Calculated properties

K4Zr3Se14 (space group C2/c)
functional: r2SCAN+rVV10
total spin moment per formula unit: 0.00 μB

MnCoP (space group Pnma)
functional: LDA (VWN)
magnetic moment per formula unit: 2.78 μB

Y5V2O12 (space group P-1)
functional: r2SCAN+U
net moment: 0.00 μB/formula unit

La3O4F (space group P-1)
functional: r²SCAN
total spin moment: 0.00 μB per formula unit

Sr4Bi2O (space group P2_1/c)
functional: r²SCAN
total magnetic moment: 0.00 μB/formula unit

Na3ScAg2 (space group P4/mmm)
functional: PBE
magnetic moment: 0.00 μB/formula unit

Zr8Au4C3 (space group R-3m)
functional: r²SCAN
magnetic moment: 0.00 μB/formula unit

Zr2CrNiIr2Al2 (space group P-4m2)
functional: r²SCAN
total magnetic moment: 2.03 μB/formula unit

YbF2 (ytterbium(II) fluoride) (space group P4_2/mnm)
functional: r²SCAN
net magnetic moment per formula unit: 0.07 μB

Rh3Si (space group P4/mmm)
functional: LDA (VWN)
net magnetic moment: 0.00 μB/formula unit

K7LiSi8 (space group Pa-3)
functional: r²SCAN
total magnetic moment: 0.00 μB/formula unit

As2FeAlSe6 (space group R3m)
functional: PBEsol
remark: another spin order may be lower
magnetic moment: 2.87 μB/formula unit

V12Ge3Si (space group Pmmm)
functional: r²SCAN
magnetic moment: 2.39 μB per formula unit

VReB (space group Ima2)
functional: r²SCAN
magnetic moment: 0.00 μB/formula unit

NaTlO2 (space group R-3m)
functional: r²SCAN
net magnetic moment per formula unit: 0.00 μB

PbFCl-type NdSF
functional: PBEsol
remark: other calculations of this phase find no net moment
net magnetic moment: 3.0 μB/formula unit